Within r²SCAN, La$_{10}$Sn$_{4}$N$_{3}$ (I4/mmm) is found to have a plasma frequency of 2.76 eV, a rms Fermi velocity of 3.55 ×10⁵ m/s, a resistivity times mean free path of 24.2 ×10⁻¹⁶ Ω m², a lowest plasma frequency of 1.60 eV, a highest plasma frequency of 3.18 eV and a resistivity times mean free path along best axis of 18.8 ×10⁻¹⁶ Ω m².
C7H8ClNO3S (Cc) was studied in r²SCAN+rVV10, where its electron density of states mass equals 3.9 m_e, its effective density of conduction states at 300 K equals 1.9e+20 per cm³, its distance to the next conduction band equals 0.03 eV, its hole mass equals 7.4 m_e, its hole density of states mass equals 11 m_e and its effective density of valence states at 300 K equals 9.2e+20 per cm³.
Mg3SeS2 (Cc) (at 300 K) was studied in r²SCAN, where its frequency below which heat is carried in 100 nm grains (50%) equals 74 cm-1 and its frequency below which heat is carried in 100 nm grains (90%) equals 173 cm-1.
Within r²SCAN+U, K$_{2}$Cr$_{2}$SnO$_{6}$ (C2/m) is found to have a net magnetic moment of 0.0 μB per atom.
Ir$_{2}$CoNiSi$_{2}$ (P3m1) was studied in PET-OMat-S (machine-learned potential), where its formation energy equals -0.4 eV per atom.
Within r²SCAN, Zr$_{2}$Ir$_{2}$Zn (Immm) is found to have a colour CIELAB (L*) of 72, a colour CIELAB (a*) of 6, a colour CIELAB (b*) of -3 and a colour CIELAB (C*) of 7.
Within r²SCAN+D3(BJ)-ATM, NaRbBi$_{2}$Te$_{4}$ (C2) is found to have a hole mass (harmonic mean over directions) of 2.027 m_e.
Within r²SCAN with spin–orbit coupling, LuAuSi (P$\bar{6}$m2) (remark: The undoped crystal's own electrons and holes change the coefficient by 10 μV/K or more up to 10²⁰ per cm³ at 300 K, up to 10²⁰ at 600 K and up to 10²¹ at 900 K, and the second set's often at heavier doping and lower temperature too. Those values, of which some even have their sign reversed, hang on the overlap, and on giving electrons and holes the same relaxation time. r2SCAN can close a real gap. HSE06 gives these bands no gap) is found to have a undoped carriers of each sign (300 K) of 5e+20 per cm³, a undoped carriers of each sign (600 K) of 5.4e+20 per cm³ and a undoped carriers of each sign (900 K) of 6.1e+20 per cm³.
Fluorine incorporated on the carbon sublattice paired with a silicon monovacancy (FC–VSi) in 4H-SiC was studied in HSE (remark: shallow levels aren't counted), where its highest stable charge equals 2 e and its lowest stable charge equals -3 e.
Within r²SCAN+rVV10 with HSE06 band edges, a film of Fm$\bar{3}$m yttrium nitride (100) on I$\bar{4}$2d silica (001) is found to have a valence offset (film less substrate) of 3.35 eV and a conduction offset (film less substrate) of -3.42 eV.
Sr5Zn2Bi (I4/mcm) was studied in r²SCAN, where its log moment slope with log volume equals 0.02 and its hydrostatic bulk modulus equals 24.6 GPa.
Within r²SCAN, Fe$_{2}$Ni$_{3}$Pt$_{2}$ (C2/m) is found to have an elastic constant (C11) of 281 GPa, an elastic constant (C12) of 190 GPa, an elastic constant (C13) of 158 GPa, an elastic constant (C22) of 255 GPa, an elastic constant (C23) of 185 GPa and an elastic constant (C33) of 305 GPa.
Na$_{4}$Y$_{3}$VO$_{8}$ (C2/m) was studied in r²SCAN+U, where its hole mass (along b) equals 43 m_e.
Ti3Pt on Ga2AsSb(110) was studied in r²SCAN, where its interface energy equals 0.34 J/m².
Within HSE06 with spin–orbit coupling, holes in the valence band of orthorhombic perovskite KCaF$_{3}$ (remark: The holes are so heavy that they may hop rather than move in bands, which the calculation assumes) is found to have a Seebeck coefficient at 900 K (doping 1e+18 per cm³) of 976 μV/K, a Seebeck coefficient at 900 K (doping 1e+19 per cm³) of 778 μV/K, a Seebeck coefficient at 900 K (doping 1e+20 per cm³) of 580 μV/K and a Seebeck coefficient at 900 K (doping 1e+21 per cm³) of 382 μV/K.
Within r²SCAN+rVV10, BaZnBi$_{2}$ (I4/mmm) is found to have a shear modulus of 23.5 GPa, a Young's modulus of 58.6 GPa, a Poisson ratio of 0.25, a density of 8.15 g/cm³, a hydrostatic bulk modulus of 37.2 GPa and a universal anisotropy index of 0.61. When it is measured, the density is 7.98 g/cm³ (SrZnBi2 type, single crystal, X-ray density, X-ray diffraction).
Pd$_{12}$Zn$_{3}$In (P4/mmm) was studied in r²SCAN, where its resistivity times mean free path along worst axis equals 12.2 ×10⁻¹⁶ Ω m².
Ba$_{3}$AlN$_{3}$ (P2$_{1}$/c) was studied in r²SCAN shifted to the HSE06 gap, where its refractive index at 589 nm (at 16° from a) equals 2.75, its refractive index at 589 nm (at 21° from c) equals 2.85 and its refractive index at 589 nm (along b) equals 2.92.
Rb$_{2}$CuVS$_{4}$ (Fddd) was studied in r²SCAN with spin–orbit coupling (remark: The undoped crystal's own electrons and holes change the coefficient by 10 μV/K or more up to 10¹⁸ per cm³ at 900 K, and the second set's often at heavier doping and lower temperature too. Those values hang on the gap, and on giving electrons and holes the same relaxation time. r2SCAN usually makes a gap too narrow), where its undoped Seebeck coefficient with scattering by density of states (900 K) equals 326 μV/K.
Within r²SCAN, Mn$_{2}$Co$_{2}$Ni$_{2}$InGa (P$\bar{4}$m2) is found to have a unscreened plasma energy of free electrons of 5.41 eV, a lowest plasmon of 14.59 eV, a plasmonic quality −ε1/ε2 at 633 nm of 0.01, a sunlight absorbed by an opaque piece of 45 %, a daylight through a 10 nm film of 26 % and a width of hyperbolic range of 0.00 eV.
Within r²SCAN, Ca$_{2}$La$_{2}$Pt$_{3}$ (R$\bar{3}$m) is found to have a volume of 26 Å³ per atom.
Within r²SCAN, Ti2In2N (R-3m) is found to have a resistivity rise at 300 K of 0.40 % per K, a resistivity at 77 K of 3.9 μΩ cm, a resistivity of 8nm wire along best of three axes at 300 K of 45 μΩ cm, a current weighted mean free path at 300 K of 7.2 nm, a Drude lifetime at 300 K of 9.9 fs and an electronic thermal conductivity by Wiedemann Franz at 300 K of 21 W/(m K).
Zr$_{6}$MnGe$_{2}$ (P$\bar{6}$2m) was studied in r²SCAN with spin–orbit coupling, where its spin magnetisation equals 0.15 T.
Within r²SCAN, Sr$_{3}$Ga$_{2}$O$_{5}$Cl$_{2}$ (P2$_{1}$2$_{1}$2$_{1}$) is found to have a distance to the next valence band of 0.00 eV.
Within r²SCAN+rVV10, non-crystalline ZnO-WO$_{3}$-Ga$_{2}$O$_{3}$ (molar ratio 70.3:21.6:8.1) (remark: a learned potential made the glass) is found to have a mean Born charge (Ga) of 2.94 e, a mean Born charge (O) of -1.94 e, a mean Born charge (W) of 4.96 e and a mean Born charge (Zn) of 2.20 e.
Within r²SCAN, La$_{2}$AuGa$_{7}$ (P4mm) is found to have an electrons per atom (filled shells, Ga 4s) of 1.0, a band centre from the Fermi level (filled shells, Ga 4s) of -6.85 eV, an electrons per atom (filled shells, Ga 4p) of 2.1 and a band centre from the Fermi level (filled shells, Ga 4p) of -3.69 eV.
Within r²SCAN+rVV10, rhombohedral UBi3K3S8 (R-3m, rhombohedral) is found to have a mean Bader charge (K) of 0.82 e, a mean Bader charge (Bi) of 1.39 e, a mean Bader charge (U) of 2.10 e and a mean Bader charge (S) of -1.09 e.
Within SevenNet-l3i5+D3(BJ) (machine-learned potential), SrNbNO$_{2}$ (I4cm) (-0.5% strain applied along the [110] axis) (remark: without LO-TO splitting) is found to have a highest zone-center phonon frequency of 891 cm⁻¹.
Within r²SCAN+rVV10, ZnGaAlTe4 (I-4) (at 300 K) is found to have a frequency below which heat is carried in 100 nm grains (50%) of 42 cm-1 and a frequency below which heat is carried in 100 nm grains (90%) of 81 cm-1.
TlI (Cmcm) was studied in r²SCAN+rVV10, where its hole mass (along c) equals 0.34 m_e, its hole mass (along a) equals 0.45 m_e and its hole mass (along b) equals 2.0 m_e.
Within r²SCAN, Rh$_{2}$VSn (I4/mmm) is found to have a states at Fermi level with spin-orbit coupling of 0.38 per eV per atom.
PbGe12Si3 (P3m1) was studied in SCAN, where its density of states within about 0.4 eV of the Fermi level equals 0.116 states/eV per atom.